Simulation summary

Within r²SCAN+rVV10, tetragonal Mn<sub>2</sub>Au(110)/rhombohedral Al<sub>2</sub>O<sub>3</sub>(0001) is found to have a d<sub>min</sub> (film–substrate) of 2.39 Å and an interface dipole potential step ΔV of 0.89 eV. Pnma Co2Si(001) on Pm-3m Ca3PN(100), fit 3 was studied in r²SCAN+rVV10, where its d<sub>min</sub> (film–substrate) equals 1.68 Å and its interface dipole potential step ΔV equals 2.33 eV. η′-Cu<sub>6</sub>Sn<sub>5</sub>(110)/rhombohedral Bi(01-12) was studied in r²SCAN+rVV10, where its d<sub>min</sub> (film–substrate) equals 2.70 Å. Within r²SCAN+rVV10, cubic TiN(100)/monoclinic InTaO<sub>4</sub>(110) is found to have a d<sub>min</sub> (film–substrate) of 1.93 Å and an interface dipole potential step ΔV of -1.40 eV. hexagonal Nb<sub>2</sub>GaC(0001)/cubic Ge(111) was studied in r²SCAN+rVV10, where its d<sub>min</sub> (film–substrate) equals 2.61 Å and its interface dipole potential step ΔV equals 0.21 eV. Within r²SCAN+rVV10, cubic NdSe(100)/monoclinic LaVO<sub>4</sub>(010) is found to have a d<sub>min</sub> (film–substrate) of 2.23 Å and an interface dipole potential step ΔV of -1.10 eV. R-3c LaAlO3(10-14) on P3221 SiO2(10-10) was studied in r²SCAN+rVV10, where its d<sub>min</sub> (film–substrate) equals 1.60 Å. Within r²SCAN+rVV10, cubic VH<sub>2</sub>(110)/cubic MgTe<sub>2</sub>(110) is found to have a d<sub>min</sub> (film–substrate) of 2.31 Å and an interface dipole potential step ΔV of -0.47 eV. Within r²SCAN+rVV10, CsCl-type ThTe(110)/β-Mg<sub>2</sub>V<sub>2</sub>O<sub>7</sub>(001) is found to have a d<sub>min</sub> (film–substrate) of 2.07 Å and an interface dipole potential step ΔV of -1.68 eV. P6/mmm YbSi2(10-11) on P-4m2 Ga2AsP(100) [zincblende (110)] was studied in r²SCAN+rVV10, where its d<sub>min</sub> (film–substrate) equals 2.56 Å and its interface dipole potential step ΔV equals -0.817 eV. Within r²SCAN+rVV10, hexagonal NbB<sub>2</sub>(0001)/tetragonal SnO(001) is found to have a d<sub>min</sub> (film–substrate) of 2.76 Å and an interface dipole potential step ΔV of 0.37 eV. Mo(110)/Ag2BaSnSe4(100) was studied in r²SCAN+rVV10, where its d<sub>min</sub> (film–substrate) equals 2.55 Å and its interface dipole potential step ΔV equals -0.34 eV. Within r²SCAN+rVV10, orthorhombic CoGe<sub>2</sub>(110)/tetragonal CdGeAs<sub>2</sub>(100) is found to have a d<sub>min</sub> (film–substrate) of 2.24 Å. C2/m CuAl(11-2) on I-42d CdSnAs2(110) was studied in r²SCAN+rVV10, where its d<sub>min</sub> (film–substrate) equals 2.43 Å and its interface dipole potential step ΔV equals -0.26 eV. Within r²SCAN+rVV10, P41212 SiO2(100) on R-3m KLuS2(10-14) is found to have a d<sub>min</sub> (film–substrate) of 2.06 Å. Fm-3m ErSb(100) on P-3m1 HfS2(0001) was studied in r²SCAN+rVV10, where its d<sub>min</sub> (film–substrate) equals 2.94 Å and its interface dipole potential step ΔV equals -1.07 eV.